At the PET-OMat-S (machine-learned potential) level, tolovkite (IrSSb) shows a conventional cell volume of 227.1 Å³ and a number of atoms in the cell of 12. According to BEEF-vdW, HfTi2SiC4 [P3m1] has a unit cell volume of 105.5 Å³ and a number of formula units Z of 1. According to HSE, Ag2S3Ti [Cc, #9] has a unit cell volume (Z = 4) of 552.5 Å³ and a volume per atom of 23.02 Å³. According to r²SCAN, Al3GePd4 [R3, #146] has a cell volume V (hexagonal axes) of 349.7 Å³, a number of formula units Z of 3 and a volume per atom of 14.57 Å³. At the r2SCAN+rVV10 level, tetragonal spinel LiNbO4Zn shows a volume of the unit cell of 305.2 Å³ and a number of formula units Z of 4. According to r²SCAN, CaPb5 [P-3m1, #164] has a unit-cell volume of 363.6 Å³, a number of formula units Z of 2 and a volume per atom of 30.30 Å³. At the r2SCAN+SOC level, Hf2CN4 [P-3m1] shows a volume of the unit cell of 85.87 Å³, a number of atoms in the cell of 7 and a volume per atom of 12.27 Å³. At the optB86b-vdW level, CaMg3BiSb2Te [R-3m] shows a volume of the unit cell (hexagonal axes) of 1456 Å³, a number of formula units Z of 6 and a volume per atom of 30.33 Å³. According to GGA-PBEsol, Ag2In2Sn [P4/mbm, #127] has a unit-cell volume (Z = 2) of 217.5 Å³. According to r²SCAN, Gd2NO4U [R3m, #160] has a unit cell volume (hexagonal axes, 24 atoms) of 330.0 Å³. At the CHGNet 0.3.0 (machine-learned potential) level, Mo7Co6 [R-3m] shows a unit cell volume (hexagonal axes, 39 atoms) of 514.8 Å³. According to r²SCAN, Al6Co2NiRu3 [Cmmm, #65] has a volume of the unit cell (Z = 2) of 298.4 Å³ and a volume per atom of 12.43 Å³. At the GGA-PBEsol level, Al7As3P2Sb2 [R3m, #160] shows a volume of the unit cell (hexagonal axes, Z = 3) of 1000 Å³ and a volume per atom of 23.81 Å³. At the PBE0 level, BLiO3Sr [P21/c, #14] shows a cell volume V of 283.4 Å³ and a number of atoms in the cell of 24. At the GGA-PBE level, Mn3GaH [P4mm] shows a unit cell volume of 52.55 Å³ and a number of formula units Z of 1. According to r²SCAN, Ca3MgO2S2 [Cmmm, #65] has a volume of the unit cell of 289.1 Å³ and a number of formula units Z of 2.